With SevenNet-l3i5 (machine-learned potential), we obtain for intermetallic TiFe₅ [F4̄3m] a polycrystalline longitudinal sound velocity of 5.208 km/s, a transverse acoustic velocity v_T in polycrystalline form of 2.788 km/s and a θ_D from the mean sound velocity of 401.1 K.
With GGA-PBEsol, we obtain for the indium gallium aluminum antimonide InGaAl₂Sb₄ [Cm] a polycrystalline longitudinal sound velocity of 4.164 km/s, a transverse acoustic velocity v_T in polycrystalline form of 2.333 km/s and a θ_D from the mean sound velocity of 248.0 K.
With r²SCAN, we obtain for the titanium gallium oxide Ti₆Ga₂O [Fm3̄m] a polycrystalline longitudinal sound velocity of 6.380 km/s, a transverse acoustic velocity v_T in polycrystalline form of 3.281 km/s and a θ_D from the mean sound velocity of 446.4 K.
With GFN1-xTB (tight binding), we obtain for Cu7Te [Fm-3m] a polycrystalline longitudinal sound velocity of 3.679 km/s, a transverse acoustic velocity v_T in polycrystalline form of 1.084 km/s and a θ_D from the mean sound velocity of 150.6 K.
With MACE-MPA-0+D3(BJ) (machine-learned potential), we obtain for the lithium niobium osmium germanide LiNbOsGe [F4̄3m] a polycrystalline longitudinal sound velocity of 5.659 km/s, a transverse acoustic velocity v_T in polycrystalline form of 2.644 km/s and a θ_D from the mean sound velocity of 367.7 K.
Calculations on TaPd7 [Fm-3m] with EAM (force field) yield a polycrystalline longitudinal sound velocity of 4.110 km/s, a transverse acoustic velocity v_T in polycrystalline form of 1.623 km/s and a θ_D from the mean sound velocity of 221.1 K.
In experiments on Nb0.5Mo0.5 (alloy, bcc, Im-3m), the Debye temperature is 380 K (calorimetric). Calculations on intermetallic MoNb [Fd3̄m] with r²SCAN yield a polycrystalline longitudinal sound velocity of 5.844 km/s, a transverse acoustic velocity v_T in polycrystalline form of 2.741 km/s and a θ_D from the mean sound velocity of 359.8 K.
Calculations on intermetallic Mn₂IrAl [F4̄3m] with MACE-MPA-0 (machine-learned potential) yield a polycrystalline longitudinal sound velocity of 4.811 km/s, a transverse acoustic velocity v_T in polycrystalline form of 2.522 km/s and a θ_D from the mean sound velocity of 354.3 K.
With MACE-MPA-0 (machine-learned potential), we obtain for the tantalum palladium antimonide Ta₆PdSb [Pm3̄] a polycrystalline longitudinal sound velocity of 4.648 km/s, a transverse acoustic velocity v_T in polycrystalline form of 2.223 km/s and a θ_D from the mean sound velocity of 285.6 K.
Calculations on AgAsGeP₂Si [P1] with GGA-PBEsol yield a polycrystalline longitudinal sound velocity of 4.987 km/s, a transverse acoustic velocity v_T in polycrystalline form of 2.463 km/s and a θ_D from the mean sound velocity of 299.7 K.
Calculations on intermetallic MnCo₂ [Fd3̄m] (on the lattice of TiCo2) with PET-OMat-S (machine-learned potential) yield a polycrystalline longitudinal sound velocity of 5.419 km/s, a transverse acoustic velocity v_T in polycrystalline form of 2.569 km/s and a θ_D from the mean sound velocity of 373.5 K.
With PET-MAD-S 1.6 (machine-learned potential), we obtain for the scandium rhodium boride Sc₂Rh₆B [Fm3̄m] a polycrystalline longitudinal sound velocity of 5.721 km/s, a transverse acoustic velocity v_T in polycrystalline form of 2.892 km/s and a θ_D from the mean sound velocity of 399.4 K.
With GGA-PBEsol, we obtain for Al₂As₄In₄NSb [Pm] a polycrystalline longitudinal sound velocity of 4.323 km/s, a transverse acoustic velocity v_T in polycrystalline form of 2.266 km/s and a θ_D from the mean sound velocity of 258.9 K.
With GGA-PBEsol, we obtain for intermetallic CuPt₃Cd₈ [Pm3̄m] a polycrystalline longitudinal sound velocity of 3.181 km/s, a transverse acoustic velocity v_T in polycrystalline form of 1.090 km/s and a θ_D from the mean sound velocity of 134.3 K.
Calculations on GeMgS₂Se₂Zn [C2] with GGA-PBEsol yield a polycrystalline longitudinal sound velocity of 4.109 km/s, a transverse acoustic velocity v_T in polycrystalline form of 2.313 km/s and a θ_D from the mean sound velocity of 270.4 K.
With MACE-MPA-0 (machine-learned potential), we obtain for AlAs₄Ga₂In₃P₂ [P1] a polycrystalline longitudinal sound velocity of 4.601 km/s, a transverse acoustic velocity v_T in polycrystalline form of 2.444 km/s and a θ_D from the mean sound velocity of 276.2 K.